{"formula": "LaCuOSe(100)/MoSe₂(0001) junction", "xc": "r²SCAN+rVV10", "work of separation [J/m²]": 0.445, "shortest distance across [Å]": 3.27, "interface dipole [eV]": -0.411}